{"formula": "Y2ZnCrO6", "sg": "P-1", "xc": "r²SCAN+U", "ratio of bulk modulus to shear modulus": 3.05, "longitudinal elastic wave velocity (vl) [km/s]": 6.43, "vt [km/s]": 3.07, "Debye sound velocity vD [km/s]": 3.45, "Debye temperature [K]": 460, "minimum phonon thermal conductivity [W/m-K]": 1.4}
{"formula": "GdIn₃", "sg": "Pm-3m, cubic", "xc": "r2SCAN", "Gd 5d partial density of states at the Fermi level per eV per Gd atom": 0.53, "Gd 4f partial density of states at the Fermi level per eV per Gd atom": 0.083, "In 5s partial density of states at the Fermi level per eV per In atom": 0.12, "In 5p partial density of states at the Fermi level per eV per In atom": 0.26}
{"formula": "Sr₂Pd₃Zn₂", "sg": "C2/m, monoclinic", "xc": "r2SCAN", "occupation n_4d per Pd atom": 9.6, "centroid of the occupied Pd 4d PDOS (EF = 0) [eV]": -2.77, "occupation n_3d per Zn atom": 10, "centroid of the occupied Zn 3d PDOS (EF = 0) [eV]": -7.32}
{"formula": "AgCuCoSn", "sg": "Pmmm, orthorhombic", "case": "+3% shear strain between [010] and [100]", "xc": "HSE06", "remark": "without LO-TO splitting", "highest Γ-point phonon frequency [cm-1]": 219}
{"formula": "Y₂Rh₂CuSi₃", "sg": "Amm2, orthorhombic", "xc": "r2SCAN", "(1/ρ)(dρ/dT) at room temperature [% per K]": 0.38, "electrical resistivity at 77 K [micro-ohm cm]": 3.2, "8 nm wire resistivity at room temperature along the best of three axes [micro-ohm cm]": 37, "current-weighted MFP at room temperature [nm]": 7.9, "Drude relaxation time at room temperature [fs]": 13, "electronic part of the thermal conductivity at room temperature derived from the electrical resistivity via the W–F law [W/m-K]": 30}
{"formula": "VNi₁₂Al₃", "sg": "P4/mmm, tetragonal", "xc": "r2SCAN", "occupation n_3d per V atom": 3.9, "centroid of the occupied V 3d PDOS (EF = 0) [eV]": -2.86, "occupation n_3d per Ni atom": 8.9, "centroid of the occupied Ni 3d PDOS (EF = 0) [eV]": -2.11, "occupation n_3p per Al atom": 2.4, "centroid of the occupied Al 3p PDOS (EF = 0) [eV]": -4.35}
{"formula": "BaRhZn2", "sg": "R-3m", "xc": "r2SCAN", "resistivity × MFP, worst axis [×10⁻¹⁶ Ω m²]": 50.1}
{"formula": "NaF(100) grown on WS₂(0001), lattice match 2", "xc": "r²SCAN+rVV10 with HSE06 band edges", "valence-band edge of NaF above that of WS₂ [eV]": -3.29, "conduction-band edge of NaF above that of WS₂ [eV]": 4.04}